With hybrid DFT (HSE06), we obtain for rhombohedral ClF6K in R-3m ((11-20)-plane biaxial strain: +1.6%) (remark: doubtful) a hole effective mass (harmonic mean over directions) of 4.394 m0. With DFT (r2SCAN), we obtain for orthorhombic ordered Ba1.5Sr0.5GeO4 in Amm2 ([100], [010] shear strain component = +1.5%) (remark: doubtful) a hole effective mass (harmonic mean over directions) of 1.899 m0.